Computed values

the RPA on formation and cohesion (on r²SCAN's orbitals) predicts that B1 thorium monocarbide has a RPA-calculated E_form of -0.39 eV atom⁻¹. Experiment gives ThC (Fm-3m) a formation enthalpy of -29.6 kcal/mol, or -0.6418 eV/atom (single crystal, 298 K).